First-principles data

Compound & Symmetry & Theory & Remark & Result \\
\hline
Hf2N & P-3m1 & DFT-r2SCAN & - & total magnetic moment 0.00 μB/formula unit \\
Mn$_{3}$Co$_{13}$ & Cmm2, orthorhombic & DFT-r2SCAN & another spin order may be lower & magnetic moment 29.95 μB per formula unit \\
LiHgBO3 & C2/c & DFT-r2SCAN & - & net magnetic moment 0.00 μB per formula unit \\
Li$_{4}$ScCo$_{3}$O$_{8}$ & R$\bar{3}$m, rhombohedral & DFT-r2SCAN & - & total magnetic moment 0.00 μB/formula unit \\
Lu$_{5}$Bi$_{3}$S$_{12}$ & P2$_{1}$/m, monoclinic & r2SCAN+rVV10 & - & total magnetic moment 0.00 μB per formula unit \\
Co7AlO12 & R-3 & DFT-r2SCAN & - & total spin moment per formula unit 0.00 μB \\
LiMgCr$_{6}$GaC$_{3}$ & P312, trigonal & DFT-r2SCAN & - & total magnetic moment per formula unit 0.00 μB \\
EuBeSiO$_{4}$ & P6$_{3}$, hexagonal & DFT-r2SCAN & the magnetic order is undecided & total spin moment per formula unit 7.0 μB \\
RhPtZnIn & F$\bar{4}$3m, cubic & DFT-r2SCAN & - & magnetic moment per formula unit 0.2 μB \\
HfZr$_{2}$O$_{6}$ & Pbca, orthorhombic & DFT-r2SCAN & - & magnetic moment per formula unit 0.00 μB \\
rock-salt europium sulfide & - & optB86b-vdW & - & magnetic moment per formula unit 6.95 μB \\
Tm$_{5}$Ti$_{3}$N$_{8}$ & R$\bar{3}$m, rhombohedral & DFT-r2SCAN & 4f moments left out & net moment 0.00 μB per formula unit \\
W16Mo15Os & Immm & DFT-r2SCAN & - & total magnetic moment 0.00 μB per formula unit \\
MoCo$_{2}$ & Fd$\bar{3}$m, cubic & revTPSS & another spin order may be lower & net moment 2.46 μB per formula unit \\
VO2 & Pa-3 & DFT-PBEsol & - & total magnetic moment 1.00 μB/formula unit \\
sodium dithiophosphate (Na$_{3}$PO$_{2}$S$_{2}$) & Fmm2, orthorhombic & DFT-r2SCAN & - & magnetic moment per formula unit 0.00 μB \\
MnSnPAs & I2$_{1}$2$_{1}$2$_{1}$, orthorhombic & DFT-r2SCAN & not the ground state & magnetic moment 3.93 μB per formula unit \\
LiAu$_{2}$ & I4/mmm, tetragonal & DFT-r2SCAN & - & net moment per formula unit 0.00 μB \\
HfTe4 & P4/mcc & DFT-r2SCAN & - & net magnetic moment per formula unit 0.00 μB \\
Ta$_{4}$CoSi & Cmmm, orthorhombic & DFT-r2SCAN & - & net moment 0.00 μB/formula unit \\
CaTi2Se4 & C2/m & DFT-r2SCAN & - & total spin moment 2.00 μB/formula unit \\
BiMgO$_{3}$ & P2$_{1}$/c, monoclinic & DFT-r2SCAN & - & net moment per formula unit 0.00 μB \\
calcium gallate (CaGa$_{2}$O$_{4}$) & Cmcm, orthorhombic & DFT-r2SCAN & - & net magnetic moment 0.00 μB per formula unit \\
CoRh$_{5}$Ga$_{4}$ & P4/mmm, tetragonal & DFT-r2SCAN & - & magnetic moment 0.00 μB per formula unit \\
K$_{7}$AuC$_{58}$ & P2/m, monoclinic & DFT-r2SCAN & - & magnetic moment 0.00 μB per formula unit \\
Cr$_{3}$NiB$_{2}$C & Cmcm, orthorhombic & DFT-PBE & - & total magnetic moment per formula unit 0.00 μB \\
TeO3 & P42/nmc & DFT-r2SCAN & - & total magnetic moment per formula unit 0.00 μB \\
Rh$_{7}$Si$_{6}$Te$_{8}$ & P2$_{1}$/c, monoclinic & r2SCAN+rVV10 & - & net moment 0.00 μB/formula unit \\
KNdTe$_{2}$ & R$\bar{3}$m, rhombohedral & DFT-PBE & other calculations of this phase find no net moment & magnetic moment 3.0 μB/formula unit \\
Li$_{4}$OI$_{2}$ & I4/mmm, tetragonal & r2SCAN+D4 & - & total spin moment per formula unit 0.00 μB \\
Bi2AuTe5 & R-3m & r2SCAN+D4 & - & net moment 0.00 μB/formula unit \\
Ir$_{2}$Co$_{3}$PtAl$_{2}$ & Pmmm, orthorhombic & r2SCAN+rVV10 & another spin order may be lower & magnetic moment 6.58 μB/formula unit \\